Computed values

* Tb3SmLi4Se8 (R-3m, No. 166): r2SCAN shifted to the HSE06 gap n(0) 2.49, electronic dielectric constant 6.19, n at 589 nm 2.68, birefringence in the long-wavelength limit 0.111, optical anisotropy Δn (589 nm) 0.153, absorption threshold for vertical transitions at α = 1 μm⁻¹ 3.33 eV
* Fe2MnSi (Fm-3m, No. 225), +2.4% [110]/[001] shear strain: v2-sregTM DOS within ~0.2 eV of EF 0.977 states/eV per atom, mean carrier speed at the Fermi energy 1.321 10⁵ m/s, spin polarisation near the Fermi level 99.11 %, largest single-site spin moment (m_max) 2.425 Bohr magnetons